DFT results

Calculations on cubic Sc4C3 in I-43d with r2SCAN meta-GGA yield an elastic constant C11 of 223 GPa, an elastic constant C12 of 66.4 GPa and an elastic constant C44 of 65.5 GPa.

With r2SCAN+U, we obtain for orthorhombic KBaFeO3 in Cmce a phonon cutoff frequency of 782 cm⁻¹, an average phonon frequency of 254 cm⁻¹, a first-moment Debye temperature of 488 K, a largest gap in the phonon spectrum of 180 cm⁻¹, a zero-point vibrational energy of 47.3 meV/atom and a mass-specific isochoric heat capacity at 298 K of 0.456 J g⁻¹ K⁻¹.

Calculations on orthorhombic Rb2MgHF3 in Immm with r2SCAN meta-GGA yield a Rb 4p PDOS per atom integrated over occupied states of 6.0, a band center ε_4p − E_VBM of occupied Rb states of -9.33 eV, a H 1s PDOS per atom integrated over occupied states of 1.7, a band center ε_1s − E_VBM of occupied H states of -0.43 eV, a F 2p PDOS per atom integrated over occupied states of 5.8 and a band center ε_2p − E_VBM of occupied F states of -3.23 eV.

With r2SCAN+rVV10 shifted to the HSE06 gap, we obtain for orthorhombic Cs2Pd3Te4 in Fmmm a calculated E_onset − E_g of 0.31 eV, a lowest photon energy with direct absorption coefficient α_dir ≥ 10 μm⁻¹ of 1.90 eV, a coefficient of direct absorption for 589 nm light of 30 per μm and an ideal solar cell efficiency η (thickness L = 0.5 μm, direct absorption) of 24.1 %.

With r2SCAN with HSE06 band edges, we obtain for Pb incorporated on the Bi sublattice (Pb_Bi) in monoclinic Bi10O12(SeO4)3 in C2 (4c site at fractional coordinates (0.24, 0.5, 0.82), chemical potentials from the compound's predicted decomposition products) (remark: further charges may be stable) an E_f(q = -1, E_F = E_VBM) of 1.98 eV.

Calculations on monoclinic Ba3SrI4Br4 in Pm with r2SCAN+D3(BJ) yield an electron band mass of 0.53 m_0.

Calculations on NaTbP4O12 in P21/c with r2SCAN meta-GGA yield an average Bader volume per Na atom of 8.9 Å3, an average Bader volume per Tb atom of 13.6 Å3, an average Bader volume per P atom of 2.8 Å3 and an average Bader volume per O atom of 15.7 Å3.

Calculations on tetragonal cobalt digermanide in I4/mcm with HSE06 hybrid DFT yield a density of states within about 0.2 eV of the Fermi energy of 0.276 states/eV per atom.

With r2SCAN meta-GGA, we obtain for Mg2(AsO4)F in Cc (remark: signs depend on the cell's orientation) an electronic contribution to the electro-optic coefficient r11 of -0.16 pm/V, an electronic contribution to the electro-optic coefficient r33 of -0.03 pm/V, an electronic contribution to the electro-optic coefficient r23 of 0.00 pm/V, an electronic contribution to the electro-optic coefficient r21 of -0.09 pm/V, an electronic contribution to the electro-optic coefficient r13 of 0.06 pm/V and an electronic contribution to the electro-optic coefficient r31 of 0.01 pm/V.

With r2SCAN+D3(BJ), we obtain for monoclinic scandium tantalate in C2/c ((001)-plane biaxial strain: -2.4%) a calculated bandgap energy of 4.28 eV.

With r2SCAN meta-GGA, we obtain for rhombohedral Mn3WO6 in R-3 a density ρ of 6.31 g/cc, an energy above the lowest-energy combination of other phases of 29 meV/atom and a cohesion energy of 5.59 eV/atom.

With r2SCAN shifted to the HSE06 gap, we obtain for triclinic Ba3Si2B6O16 in P-1 a refractive index at 589 nm for light polarized at 14° to b of 1.68, a 589 nm refractive index for polarization 44° off the c-axis of 1.69 and a refractive index for 589 nm light polarised at an angle of 32° to the a-axis of 1.70.

With r2SCAN meta-GGA, we obtain for RhAsP in P21/c (at 600 K) a phonon frequency below which 50% of the heat is carried of 91 cm⁻¹ and a phonon frequency below which 90% of the heat is carried of 161 cm⁻¹.

Calculations on TiNb2V in F-43m with r2SCAN meta-GGA yield a ΔH_f of 0.09 eV/atom.

With HSE06 hybrid DFT, we obtain for the (100) facet of orthorhombic PbCrO(BO3) in Pnma (terminated by O (out of 3 O), with B, 2 O (out of 3 O) and O beneath, from the bulk band edges) a surface ionisation energy of 6.94 eV.

Calculations on cubic Rb2HgTe in Fm-3m (in the unit cell of K2HgTe) with rSCAN yield a calculated lowest direct bandgap of 2.370 eV.